DFT results

Mg8Sn8Sb15O [C2]; HSEsol; magnetization M 0.0 Bohr magnetons per atom
LiC3O3N3H3Cl [R3m]; r2SCAN (remark: signs depend on the cell's orientation); second harmonic generation (SHG) coefficient d22 1.53 pm/V; second harmonic generation (SHG) coefficient d31 0.37 pm/V; second harmonic generation (SHG) coefficient d33 0.16 pm/V
In2VBr4 [Pbam]; r2SCAN+U+rVV10; magnitude of C_Q(V) 1.16 MHz; highest nuclear quadrupole resonance frequency of vanadium 0.232 MHz
Hf2Te3S3 [Pm]; r2SCAN+rVV10; magnetization M 0.0 Bohr magnetons per atom
Ag2NiAlF7 [Imma]; r2SCAN+U; volume 12 Å³ per atom
PdAu2(10-11) slab [R-3m], 3.7 Å thick; r2SCAN; mean NN distance 2.735 Å; slab thickness between the outermost nuclei 2.410 Å; min. internuclear distance 2.669 Å
Cd2SnSiP4 [I-4], +1.2% (110) biaxial strain; PBEsol; calculated direct band gap 1.024 eV
C30H40S2 [P-1]; r2SCAN+rVV10; valence-band separation E_v1 − E_v2 0.20 eV
Cs2Mn3Br8 [C2/m]; r2SCAN+U+rVV10; n-type DOS effective mass 0.44 m_e; conduction band effective density of states N_c at room temperature 7.3e+18 per cm³; energy difference from the first conduction band to the next with the same spin 0.31 eV; effective mass of a hole (m*_h) 18 m_e; hole DOS mass m_dh 8.7 m_e; N_V (300 K) 6.5e+20 per cm³
Fe2MnGa [I4/mmm]; r2SCAN; gallium 4p occupation number per atom 2.8; centroid of the occupied Ga 4p PDOS (E_F = 0) -3.77 eV
AgGaGeSe4 [I-4], at 300 K; r2SCAN+rVV10; frequency below which phonons contribute 50% of κ_L in 100 nm grains 35 1/cm; frequency below which phonons contribute 90% of κ_L in 100 nm grains 78 1/cm
ScHf2Ni4Ge2Si2 [Immm]; r2SCAN; intraband plasma frequency 2.47 eV; Fermi velocity v_F (rms) 2.29 ×10⁵ m/s; ρ_0λ product 23.8 ×10⁻¹⁶ Ω m²; minimum unscreened plasma frequency 1.77 eV; largest principal value of ω_p 2.92 eV; ρλ product along the best axis 17.1 ×10⁻¹⁶ Ω m²
La3Pt4Zn4 [Immm]; r2SCAN; square root of the per-axis mean-square displacement (MSD) of La at 0 K 0.038 Å; square root of the per-axis mean-square displacement (MSD) of Pt at 0 K 0.036 Å; square root of the per-axis mean-square displacement (MSD) of Zn at 0 K 0.047 Å
Zr4RuRh3 [P4/mmm]; r2SCAN; calculated electronic band gap 0.0 eV
MgRu2O8 [P1]; r2SCAN+rVV10; Bader partial charge averaged over Mg sites 1.77 e; Bader partial charge averaged over Ru sites 2.31 e; Bader partial charge averaged over O sites -0.80 e
Mg4Se3S [R3m]; r2SCAN+rVV10; formation enthalpy -1.5 eV atom⁻¹
SrH4O2Br2 [C2/m]; PBEsol; volume 21 Å³ per atom
hexagonal Re (10-11) deposited on fcc Cu (111), fit 2; r2SCAN+rVV10; work of separation 4.43 J/m2; shortest interfacial contact distance 2.46 Å; work function difference (Re minus Cu) 0.222 eV
Bi6MoO12 [R-3]; HSE06; electronic part of the relative permittivity (ε_el) 6.07; index of refraction 2.46; linear birefringence 0.016; below-gap reflectance 0.179; high-frequency polarizability α_∞ 43.9 Å³ per formula unit
Ti2IrS6 [C2/m]; r2SCAN+rVV10; wavelength at the reflectance minimum 400 nm; reflectivity at the dip 32 %
orthorhombic Pd7Se4 (010) deposited on orthorhombic PtF4 (110); r2SCAN+rVV10; shortest interfacial contact distance 2.19 Å; interface dipole potential step ΔV -2.54 eV
Ba5Mg19Si12 [P-62m]; HSE06; calculated electronic band gap 0.0 eV
C6H6AgLiN4 [P21/c]; r2SCAN+rVV10; stiffness coefficient c44 3.1 GPa; stiffness coefficient c55 6.5 GPa; stiffness coefficient c66 6.1 GPa; stiffness coefficient c15 3.8 GPa; stiffness coefficient c25 4.0 GPa; stiffness coefficient c35 -2.1 GPa
Ca2Co3Pt [R-3m]; r2SCAN; volume 17 Å³ per atom